Simulation summary

compound & space group & theory & net moment per formula unit [μB] \\
\hline
Ti$_{2}$PoO$_{6}$ & P-31m, trigonal & r²SCAN & 0.00 \\
V$_{2}$O$_{3}$(SO$_{4}$)$_{2}$ & P2$_{1}$/c, monoclinic & r²SCAN & 0.00 \\
Cs$_{2}$ScInI$_{6}$ & P-3m1, trigonal & r2SCAN+rVV10 & 0.00 \\
Nb$_{6}$SnTe & Pm-3, cubic & r²SCAN & 0.00 \\